We ran r²SCAN on the (111) surface of MnB [Cmcm] (remark: on (111), O next to Mn, H to B and Mn) and found that its energy barrier for H₂O dissociation from the molecularly adsorbed state (r²SCAN) is 0.94 eV, its activation barrier Ea for dissociative adsorption of H₂O(g) calculated with the r2SCAN functional is 0.30 eV, its dissociative chemisorption energy of H₂O with fragments on neighbouring sites at the r²SCAN level is -0.24 eV and its DFT-r2SCAN transition-state energy for bond cleavage in H₂O is 0.3 eV.